{"compound": "BaPbCl4", "space_group": "P4/mmm", "method": "r²SCAN+rVV10 shifted to the HSE06 gap", "direct absorption onset at α = 1 μm⁻¹ [eV]": 4.82, "calculated excess of the optical onset over the energy gap [eV]": 0.59, "direct absorption onset at α = 10 μm⁻¹ [eV]": 5.50, "α at 589 nm (direct transitions only) [per μm]": 0.00, "ideal solar cell efficiency for a 0.5 μm thick absorber with direct absorption only [%]": 0.0}
{"compound": "Ca2BiTaO6", "space_group": "Cmc21", "method": "r²SCAN shifted to the HSE06 gap", "direct absorption onset at α = 1 μm⁻¹ [eV]": 4.92, "calculated excess of the optical onset over the energy gap [eV]": 0.58, "direct absorption onset at α = 10 μm⁻¹ [eV]": 5.46, "α at 589 nm (direct transitions only) [per μm]": 0.00, "ideal solar cell efficiency for a 0.5 μm thick absorber with direct absorption only [%]": 0.0}
{"compound": "K2TlAlF6", "space_group": "R-3", "method": "r²SCAN shifted to the HSE06 gap", "direct absorption onset at α = 1 μm⁻¹ [eV]": 6.36, "calculated excess of the optical onset over the energy gap [eV]": 0.06, "direct absorption onset at α = 10 μm⁻¹ [eV]": 6.54, "α at 589 nm (direct transitions only) [per μm]": 0.00, "ideal solar cell efficiency for a 0.5 μm thick absorber with direct absorption only [%]": 0.0}
{"compound": "C7H13Cl2Mo2NO6", "space_group": "P-1", "method": "r²SCAN+rVV10 shifted to the HSE06 gap", "direct absorption onset at α = 1 μm⁻¹ [eV]": 3.38, "calculated excess of the optical onset over the energy gap [eV]": 0.05, "direct absorption onset at α = 10 μm⁻¹ [eV]": 3.87, "α at 589 nm (direct transitions only) [per μm]": 0.00, "ideal solar cell efficiency for a 0.5 μm thick absorber with direct absorption only [%]": 1.7}
{"compound": "LiYb2Cl5", "space_group": "C2/c", "method": "r²SCAN shifted to the HSE06 gap with spin–orbit coupling", "direct absorption onset at α = 1 μm⁻¹ [eV]": 3.43, "calculated excess of the optical onset over the energy gap [eV]": 0.20, "direct absorption onset at α = 10 μm⁻¹ [eV]": 3.90, "α at 589 nm (direct transitions only) [per μm]": 0.00, "ideal solar cell efficiency for a 0.5 μm thick absorber with direct absorption only [%]": 1.6}
{"compound": "C22H28CuN2O10", "space_group": "P-1", "method": "r²SCAN+rVV10 shifted to the HSE06 gap", "direct absorption onset at α = 1 μm⁻¹ [eV]": 4.68, "calculated excess of the optical onset over the energy gap [eV]": 0.73, "direct absorption onset at α = 10 μm⁻¹ [eV]": 5.30, "α at 589 nm (direct transitions only) [per μm]": 0.00, "ideal solar cell efficiency for a 0.5 μm thick absorber with direct absorption only [%]": 0.0}
{"compound": "C4H8Cd3N6O10S2", "space_group": "P21/c", "method": "r²SCAN+rVV10 shifted to the HSE06 gap", "direct absorption onset at α = 1 μm⁻¹ [eV]": 6.61, "calculated excess of the optical onset over the energy gap [eV]": 0.64, "direct absorption onset at α = 10 μm⁻¹ [eV]": 6.83, "α at 589 nm (direct transitions only) [per μm]": 0.00, "ideal solar cell efficiency for a 0.5 μm thick absorber with direct absorption only [%]": 0.0}
{"compound": "Lu15YO24", "space_group": "C2", "method": "r²SCAN shifted to the HSE06 gap", "direct absorption onset at α = 1 μm⁻¹ [eV]": 5.40, "calculated excess of the optical onset over the energy gap [eV]": 0.05, "direct absorption onset at α = 10 μm⁻¹ [eV]": 6.57, "α at 589 nm (direct transitions only) [per μm]": 0.00, "ideal solar cell efficiency for a 0.5 μm thick absorber with direct absorption only [%]": 0.0}